DFT results

1. LiTiWO₄ (space group P4₁22, #91): r²SCANh conventional cell volume 287.0 Å³, number of atoms in the cell 28